Calculated properties

| Formula | Symmetry | Case | Theory | Result |
|---|---|---|---|---|
| Li2MnTeO6 | #163 | - | r²SCAN | lead of parallel spins over the best other order -5.8 meV per magnetic atom |
| malayaite (CaSnSiO5) | - | - | r²SCANh | net magnetic moment 0.00 μB/atom |
| InTeCl | Pnma | - | HSE06+D3 | volume 31.5 Å³/atom |
| WMo2S6 | #8 | sheet, 2 layers thick | MACE-MPA-0+D3(BJ) (machine-learned potential) | cleavage energy 0.55 J/m2 |
| Rb2ScF5 | #123 | - | r²SCAN+rVV10 | bulk modulus 25 GPa |
| face-centered cubic La | - | - | PBEsol | density of states within about 0.2 eV of the Fermi level 1.856 states/eV per atom; mean Fermi velocity 4.340 10⁵ m/s |
| MgPd2Ga | #225 | - | PBEsol | net magnetic moment 0.00 μB/atom |
| CeNiGa2 | Cmmm | - | BEEF-vdW | formation energy -0.58 eV/atom |
| BaGaGe5 | I-4m2 | - | r²SCAN | volume 25.0 Å³/atom |
| GdIr2 | #194 | - | PBE | density 16.38 g/cm³; energy above competing phases 8 meV/atom; cohesive energy 6.89 eV/atom; states at Fermi level 0.24 per eV per atom |
| ScAuSi | #187 | - | r²SCAN | density 8.46 g/cm³; cohesive energy 4.84 eV/atom; states at Fermi level 0.12 per eV per atom |
| Cs2HfBi2 | #72 | - | HSE06 | theoretical least direct gap 0.73 eV |
| ZrVC2 | #123 | same cell size and shape as TiVC2 | MS2 | theoretical band gap 0.00 eV |
| (11-20)-oriented MgZnO2 surface | #160 | film thickness 9.7 Å | r²SCAN | mean distance to the nearest neighbour 1.923 Å; distance between the film's outermost nuclei 8.084 Å; shortest distance between two atoms 1.851 Å |
| ZrAg2Zn | #225 | - | r²SCAN | theoretical band gap 0.00 eV |
| HfWTiC3 | #156 | same cell size and shape as HfWVC3 | revPBE | theoretical band gap 0.00 eV |